When Mo₅SiB₂ in I4/mcm, no. 140 is calculated with DFT-r2SCAN, the volume of the unit cell (Z = 4) is 402.2 Å³.
When CoNi7Si8 in P-1 is calculated with r2SCAN+rVV10, the cell volume V is 376.6 Å³, the number of formula units Z is 2 and the volume per atom is 11.77 Å³.
When HfCl₄ in P2/c, no. 13 is calculated with PBE+D3(BJ), the cell volume V (Z = 2) is 272.8 Å³.
When Li₂AlBS₄ in I4̄, no. 82 is calculated with DFT-r2SCAN, the unit cell volume is 277.8 Å³ and the number of formula units Z is 2.
When Cs2AuInBr6 in P4/mmm is calculated with optB88-vdW, the unit cell volume is 339.1 Å³ and the number of atoms in the cell is 10.
We ran MACE-MPA-0 (machine-learned potential) on Ti₃Al₇ in C2/m, no. 12 and found that its volume of the conventional unit cell is 314.1 Å³ and its number of atoms in the cell is 20.
When InGa₃Al₂N₆ in R3, no. 146 is calculated with DFT-r2SCAN, the unit-cell volume (hexagonal axes) is 420.5 Å³, the number of formula units Z is 3 and the volume per atom is 11.68 Å³.
We ran DFT-r2SCAN on TiW₆Ga in Amm2, no. 38 and found that its conventional cell volume (Z = 2) is 252.6 Å³.
When AcSn₂Br₇ in P2₁, no. 4 is calculated with r2SCAN+rVV10, the unit cell volume (Z = 2) is 635.2 Å³.
When Sr₂PdTiO₆ in P6̄2c, no. 190 is calculated with DFT-r2SCAN, the unit cell volume (Z = 4) is 494.0 Å³ and the volume per atom is 12.35 Å³.
When Sr7Nb5O18 in P21/c is calculated with DFT-PBEsol, the unit-cell volume (60 atoms) is 805.2 Å³.
When ordered Mg₀.₂₅Zn₀.₇₅Fe₂O₄ in P4̄m2, no. 115 is calculated with PBE+U, the unit cell volume (28 atoms) is 311.1 Å³.
When Fe₂AgGa₃ in P4/mmm, no. 123 is calculated with DFT-HSE06 (remark: doubtful: it relaxed to a cell whose proportions differ from the given one's by over 8%), the unit cell volume is 89.84 Å³, the number of atoms in the cell is 6 and the volume per atom is 14.97 Å³.
When KYP₂Se₆ in P2₁2₁2₁, no. 19 is calculated with r2SCAN+rVV10, the unit cell volume (Z = 4) is 1078 Å³.
When Ni₅PdAl₂ in I4/mmm, no. 139 is calculated with EAM (force field), the conventional cell volume (Z = 2) is 206.1 Å³ and the volume per atom is 12.88 Å³.
We ran DFT-r2SCAN on NiRuAl3 in Cmmm and found that its conventional cell volume (20 atoms) is 262.0 Å³.
We ran SevenNet-0 (machine-learned potential) on AlB2-type DyGa₂ and found that its cell volume is 63.18 Å³, its number of atoms in the cell is 3 and its volume per atom is 21.06 Å³.
We ran DFT-PBEsol on AgBiSb₂Te₄ in Pmmm, no. 47 and found that its unit cell volume is 234.0 Å³ and its number of formula units Z is 1.
When ordered Ge₀.₅Si₀.₅O₂ in P3̄m1, no. 164 is calculated with DFT-PBE, the volume of the conventional unit cell (12 atoms) is 230.8 Å³.
When Hf₂V₃Co in P6₃/mmc, no. 194 is calculated with DFT-r2SCAN, the unit cell volume is 185.4 Å³, the number of formula units Z is 2 and the volume per atom is 15.45 Å³.
When Mg5Zn2O7 in Pmmn is calculated with DFT-r2SCAN, the unit-cell volume (Z = 2) is 263.8 Å³.
When InSc₂AlN₄ in P3m1, no. 156 is calculated with optB88-vdW, the cell volume is 111.3 Å³ and the number of formula units Z is 1.
We ran r2SCANh on Mg₃₁Ti₈SnN₃₂ in P1, no. 1 and found that its volume of the conventional unit cell (Z = 1) is 854.6 Å³ and its volume per atom is 11.87 Å³.
When ordered Mg₀.₂₅Hg₀.₅Zn₀.₂₅O in Pmmm, no. 47 is calculated with DFT-r2SCAN, the cell volume V (8 atoms) is 100.3 Å³.
We ran SOGGA on Mg₂ScTiIr₂Zn₂ in P4̄m2, no. 115 and found that its conventional cell volume (Z = 1) is 123.8 Å³.
We ran DFT-r2SCAN on YNi₄P₂ in P4₂/mnm, no. 136 and found that its volume of the unit cell (14 atoms) is 178.1 Å³.
We ran DFT-r2SCAN on ScAgGa in C2/m and found that its cell volume is 223.1 Å³ and its number of formula units Z is 4.
We ran PET-OMat-S (machine-learned potential) on Bi₂O₂Te in I4/mmm, no. 139 and found that its cell volume V (Z = 2) is 207.7 Å³.
We ran PET-OMat-S (machine-learned potential) on vacancy-ordered double perovskite Cs₂SnCl₆ in Fm3̄m, no. 225 and found that its unit-cell volume (36 atoms) is 1245 Å³.
When BaSr₃Ca₄Bi₄S₂ in Amm2, no. 38 is calculated with PET-OMAD-S (machine-learned potential), the conventional cell volume is 941.3 Å³ and the number of formula units Z is 2.
We ran r2SCAN+rVV10 on Sc₃Se in Pnma, no. 62 and found that its unit-cell volume is 346.1 Å³ and its number of formula units Z is 4.
When CdZnSeTe in P3m1 is calculated with MACE-MPA-0 (machine-learned potential), the volume of the unit cell is 119.6 Å³ and the number of formula units Z is 1.